formula & system & functional & remark & result \\
\hline
Sr(0001) [P6_3/mmc] on top of GaP(110) [F-43m] & - & r2SCAN+rVV10 with HSE06 band edges & this method failed a lab check: a barrier's change between two metals on one substrate & Ec − EF at the interface 1.15 eV; EF − Ev at the interface 1.06 eV \\
LiPd(10-10) [P-6m2] on top of K2UO4(001) [I4/mmm] & - & r2SCAN+rVV10 with HSE06 band edges & this method failed a lab check: a barrier's change between two metals on one substrate & Ec − EF at the interface 0.757 eV; EF − Ev at the interface 2.53 eV \\
ZrIr3(110) [Pm-3m] on top of LiZnP(110) [F-43m] & - & r2SCAN+rVV10 with HSE06 band edges & this method failed a lab check: a barrier's change between two metals on one substrate & Ec − EF at the interface 0.95 eV; EF − Ev at the interface 0.91 eV \\
C49-TiSi2/GaP(110) stack & - & r2SCAN with HSE06 band edges & this method failed a lab check: a barrier's change between two contacts on one III–V crystal; this method failed a lab check: a barrier's change between two nitrides or other such compounds on Si or Ge & Ec − EF at the interface 1.23 eV; EF − Ev at the interface 1.00 eV \\
PrCd(111) [Pm-3m] on top of MgB9N(0001) [R-3m] & - & r2SCAN+rVV10 with HSE06 band edges & this method failed a lab check: a barrier's change between two metals on one substrate; 4f levels left out & Ec − EF at the interface 0.710 eV; EF − Ev at the interface 1.64 eV \\
YGe(111) [Cmcm] on top of Te2SO7(010) [Pmn2_1] & - & r2SCAN+rVV10 with HSE06 band edges & this method failed a lab check: a barrier's change between two metals on one substrate & Ec − EF at the interface 2.41 eV; EF − Ev at the interface 2.42 eV \\
NiSi/Si(111) stack, with In segregated at the interface & - & r2SCAN with HSE06 band edges & this method failed its lab check & Ec − EF at the interface 0.61 eV; EF − Ev at the interface 0.51 eV \\
Dy(0001) [P6_3/mmc] on top of SrMg2Sb2(0001) [P-3m1], coincidence cell 2 & - & r2SCAN+rVV10 with HSE06 band edges & this method failed a lab check: a barrier's change between two metals on one substrate; 4f levels left out & Ec − EF at the interface 0.00953 eV; EF − Ev at the interface 1.29 eV \\
TaS2(0001) [P6_3/mmc] on top of Al5C3N(0001) [P6_3/mmc] & - & r2SCAN+rVV10 with HSE06 band edges & this method failed a lab check: a barrier's change between two metals on one substrate & Ec − EF at the interface 1.83 eV; EF − Ev at the interface 0.474 eV \\
NiTe2/ML WSi2N4 junction & - & r2SCAN+rVV10 with HSE06 band edges & this method failed a lab check: a barrier's change between two contacts, against spectra & Ec − EF at the interface 1.583 eV; EF − Ev at the interface 1.111 eV \\
P_Si substitutional defect at the Si(110)/C49-TiSi2(021) interface & at a coverage of 1.19 × 10¹⁴ atoms cm⁻² & r²SCAN & an idealized interface; this method failed its lab check & electron Schottky barrier height 0.42 eV; valence-band Schottky barrier 0.36 eV \\
TaTe2(20-1) [C2/m] on top of ScCl3(0001) [R-3] & - & r2SCAN+rVV10 with HSE06 band edges & this method failed a lab check: a barrier's change between two metals on one substrate & Ec − EF at the interface 1.16 eV; EF − Ev at the interface 3.99 eV \\
Cmce Ga(001) on C2/c ZrMo2O8(20-1) & - & r2SCAN+rVV10 with HSE06 band edges & this method failed a lab check: a barrier's change between two metals on one substrate & Ec − EF at the interface 0.422 eV; EF − Ev at the interface 3.91 eV \\
PtGa2/InGaAs2(110) stack & - & r2SCAN with HSE06 band edges & this method failed a lab check: a barrier's change between two contacts on one III–V crystal; this method failed a lab check: a barrier's change between two nitrides or other such compounds on Si or Ge & Ec − EF at the interface 0.00 eV; EF − Ev at the interface 0.52 eV \\
NbP(101) [I4_1md] on top of AlInAs2(100) [P-4m2] [zincblende (110)] & - & r2SCAN+rVV10 with HSE06 band edges & this method failed a lab check: a barrier's change between two metals on one substrate & Ec − EF at the interface 0.263 eV; EF − Ev at the interface 1.13 eV \\
PtSi/ZnTe(110) stack & - & r2SCAN with HSE06 band edges & this method failed a lab check: a barrier's change between two contacts on one III–V crystal; this method failed a lab check: a barrier's change between two nitrides or other such compounds on Si or Ge & Ec − EF at the interface 1.01 eV; EF − Ev at the interface 0.946 eV \\